r²SCAN+rVV10 with HSE06 band edges predicts that a missing oxygen atom in orthorhombic lead(II) oxide (remark: further charges may be stable) has a zero phonon line (hole capture at charge 0) of 1.88 eV, a relaxation energy (hole capture at charge 0) of 0.47 eV, a mean phonon energy (hole capture at charge 0) of 33 meV, a lower bound on the Huang Rhys factor (hole capture at charge 0) of 14.1, a classical barrier to nonradiative capture (hole capture at charge 0) of 1.07 eV and an emission peak if radiative (hole capture at charge 0) of 1.41 eV. r²SCAN with HSE06 band edges predicts that antimony substituting for tin in CBTS [P3₁21, no. 152] has a zero phonon line (hole capture at charge 0) of 0.88 eV, a relaxation energy (hole capture at charge 0) of 0.24 eV, a mean phonon energy (hole capture at charge 0) of 27 meV, a lower bound on the Huang Rhys factor (hole capture at charge 0) of 8.7, a classical barrier to nonradiative capture (hole capture at charge 0) of 0.45 eV and an emission peak if radiative (hole capture at charge 0) of 0.65 eV. r²SCAN with HSE06 band edges gives fluorine substituting for oxygen in barium aluminum niobate [Fm3̄m, no. 225] (remark: further charges may be stable) a zero phonon line (hole capture at charge 0) of 3.64 eV, a relaxation energy (hole capture at charge 0) of 0.95 eV, a mean phonon energy (hole capture at charge 0) of 78 meV, a lower bound on the Huang Rhys factor (hole capture at charge 0) of 12.3, a classical barrier to nonradiative capture (hole capture at charge 0) of 1.89 eV and an emission peak if radiative (hole capture at charge 0) of 2.68 eV. r²SCAN+rVV10 with HSE06 band edges predicts that praseodymium substituting for thorium in ThK₂SeS₂ [C2/m, no. 12] has a zero phonon line (electron capture at charge 0) of 2.76 eV, a relaxation energy (electron capture at charge 0) of 0.86 eV, a mean phonon energy (electron capture at charge 0) of 17 meV, a lower bound on the Huang Rhys factor (electron capture at charge 0) of 50.2, a classical barrier to nonradiative capture (electron capture at charge 0) of 1.04 eV and an emission peak if radiative (electron capture at charge 0) of 1.90 eV. r²SCAN+rVV10 with HSE06 band edges predicts that a missing mercury atom in Cd₃HgS₄ [P4̄3m, no. 215] (remark: further charges may be stable) has a zero phonon line (electron capture at charge -1) of 0.87 eV, a relaxation energy (electron capture at charge -1) of 0.51 eV, a mean phonon energy (electron capture at charge -1) of 17 meV, a lower bound on the Huang Rhys factor (electron capture at charge -1) of 30.0 and a classical barrier to nonradiative capture (electron capture at charge -1) of 0.06 eV. r²SCAN with HSE06 band edges predicts that an interstitial ruthenium atom in C-type dysprosia (remark: further charges may be stable) has a zero phonon line (hole capture at charge +1) of 3.56 eV, a relaxation energy (hole capture at charge +1) of 1.39 eV, a mean phonon energy (hole capture at charge +1) of 49 meV, a lower bound on the Huang Rhys factor (hole capture at charge +1) of 28.2, a classical barrier to nonradiative capture (hole capture at charge +1) of 0.85 eV and an emission peak if radiative (hole capture at charge +1) of 2.17 eV. r²SCAN with HSE06 band edges predicts that interstitial oxygen in CaFe2O4-type La₂BaO₄ (remark: further charges may be stable) has a zero phonon line (electron capture at charge 0) of 2.47 eV and a classical barrier to nonradiative capture (electron capture at charge 0) of 0.00 eV. r²SCAN with HSE06 band edges predicts that an interstitial boron atom in m-hafnia (remark: further charges may be stable) has a zero phonon line (hole capture at charge -1) of 4.74 eV and an emission width at 300 K (hole capture at charge -1) of 0.64 eV. r²SCAN with HSE06 band edges gives O on F's site in PdF4 [Fdd2] (site 16b at 0.11 0.09 0.26) a zero phonon line (hole capture at charge -1) of 2.59 eV, a relaxation energy (hole capture at charge -1) of 0.15 eV, a mean phonon energy (hole capture at charge -1) of 58 meV, a lower bound on the Huang Rhys factor (hole capture at charge -1) of 2.6, a classical barrier to nonradiative capture (hole capture at charge -1) of 9.87 eV and an emission peak if radiative (hole capture at charge -1) of 2.44 eV. r²SCAN with HSE06 band edges predicts that aluminum substituting for zirconium in strontium hexafluorozirconate [Cmme, no. 67] (remark: further charges may be stable) has a zero phonon line (electron capture at charge 0) of 6.67 eV, a relaxation energy (electron capture at charge 0) of 2.62 eV, a mean phonon energy (electron capture at charge 0) of 51 meV, a lower bound on the Huang Rhys factor (electron capture at charge 0) of 51.1, a classical barrier to nonradiative capture (electron capture at charge 0) of 1.57 eV and an emission peak if radiative (electron capture at charge 0) of 4.05 eV. r²SCAN+rVV10 with HSE06 band edges predicts that Se on I's site in ScI3 [R-3] has a zero phonon line (electron capture at charge 0) of 2.15 eV, a relaxation energy (electron capture at charge 0) of 0.53 eV, a mean phonon energy (electron capture at charge 0) of 27 meV, a lower bound on the Huang Rhys factor (electron capture at charge 0) of 19.7, a classical barrier to nonradiative capture (electron capture at charge 0) of 1.26 eV and an emission peak if radiative (electron capture at charge 0) of 1.62 eV. r²SCAN with HSE06 band edges gives a sulfur-on-aluminum antisite in defect-spinel aluminium sulfide (site multiplicity 16, Wyckoff letter h, frac. coords 0 0.02 0.67) a zero phonon line (hole capture at charge -1) of 1.40 eV.